First-principles data

rev-vdW-DF2 predicts that SrMgCu (No. 129) has a unit cell volume of 155.5 Å³ and a number of formula units Z of 2.

r2SCAN predicts that NaGd(SO4)2·H2O (No. 154) has a cell volume of 524.7 Å³, a number of formula units Z of 3 and a volume per atom of 11.66 Å³.

r2SCAN gives ZrNb2C2 (P-3m1) a volume of the unit cell (5 atoms) of 69.15 Å³.

MACE-MPA-0 (machine-learned potential) predicts that K2MgPbO4 (No. 216) has a unit cell volume of 769.8 Å³ and a number of formula units Z of 4.